GaAs:Zn (N_Zn = 10^19.3 cm⁻³, T_growth = 900 °C, anion share = 0.7) was studied in VASP (PBEsol with hybrid band edges) (remark: in holes, at the solubility limit), where its log10 of the maximum achievable doping in cm⁻³ equals 20.21.

Within HSE (33% exact exchange) defect energies in mass action, SnO with Tl impurities at 10^17.5 cm⁻³, grown at 400 °C under conditions corresponding to 1 on a scale from anion-poor (0) to anion-rich (1) (remark: in holes, at the solubility limit) is found to have a log10 of the maximum achievable doping in cm⁻³ of 18.31.

Within VASP (PBEsol), niobium-doped WS₂ with a dopant concentration of 10^20.7 cm⁻³, grown at 1100 °C with anion share 0.75 and a hydrogen partial pressure of 10^0 bar (remark: hydrogen from H2 or its compound with the anion, whichever gives it the lower chemical potential; in holes, at the solubility limit) is found to have a log10 of the maximum achievable doping in cm⁻³ of 20.90.

Within our DFT code (r2SCAN), CuAlO₂:Mg (N_Mg = 10^17.5 cm⁻³, T_growth = 890 °C, anion share = 0.8, Cu share = 1) (remark: in holes, at the solubility limit) is found to have a log10 of the maximum achievable doping in cm⁻³ of 20.63.

SnSe:Li (N_Li = 10^19.75 cm⁻³, T_growth = 500 °C, anion share = 1) was studied in VASP (PBEsol) (remark: in holes, at the solubility limit), where its log10 of the maximum achievable doping in cm⁻³ equals 20.45.

ZnTe:Sb,Cl ([Sb] = 10^20.2 cm⁻³, [Cl] = 10^17 cm⁻³) grown at 400 °C with anion share 0.3 was studied in VASP (PBEsol) (remark: in holes, at the solubility limit), where its log10 of the maximum achievable doping in cm⁻³ equals 17.75.

Within VASP (PBEsol with hybrid band edges), SnS with Tl impurities at 10^18.75 cm⁻³, grown at 300 °C under conditions corresponding to 1 on a scale from anion-poor (0) to anion-rich (1) (remark: in holes, at the solubility limit) is found to have a log10 of the maximum achievable doping in cm⁻³ of 19.97.

4H-SiC grown at T = 2200 °C with anion share 1 and doped with Al to 10^20.3 cm^-3 was studied in HSE06 defect energies in mass action (remark: in holes, at the solubility limit), where its log10 of the maximum achievable doping in cm⁻³ equals 19.38.

Within our DFT code (r2SCAN), a crystal of germanium grown at 900 °C with gallium impurities at a density of 10^20.5 cm⁻³ (remark: in holes, at the solubility limit) is found to have a log10 of the maximum achievable doping in cm⁻³ of 20.94.

Within VASP (PBEsol with hybrid band edges), MoS₂:Nb (N_Nb = 10^20.51 cm⁻³, T_growth = 1100 °C, anion share = 0.9) (remark: in holes, at the solubility limit) is found to have a log10 of the maximum achievable doping in cm⁻³ of 20.56.

a crystal of GaSb with zinc doping of 10^19.35 per cm³, thermally annealed at 450 °C following 625 °C growth at anion share 1 under hydrogen at 10^−2 bar was studied in VASP (PBEsol) (remark: in holes, at the solubility limit), where its log10 of the maximum achievable doping in cm⁻³ equals 20.77.

MoS₂ incorporating 50% WS₂ and 10^20.63 niobium atoms per cm³, grown at 900 °C with anion share 0.85 under a hydrogen pressure of 10^−3.5 bar and subsequently heat-treated at 425 °C was studied in our DFT code (r2SCAN) (remark: hydrogen from H2 or its compound with the anion, whichever gives it the lower chemical potential; in holes, at the solubility limit), where its log10 of the maximum achievable doping in cm⁻³ equals 20.76.